Simulation summary

Compound  Space group  Functional  Result
OsSe2  Pa-3  DFT-PBEsol  mean linear expansion coefficient α at 300 K 6.208 ppm/K; thermodynamic Grüneisen parameter γth at 300 K 1.549; Cp at 300 K 69.72 J/(mol K); entropy S at T = 298.15 K 84.51 J/(mol K)
C₂PSV₄  P-6m2, no. 187  PBEsol+DMFT  Sommerfeld coefficient γ 12.384 mJ/(mol K²)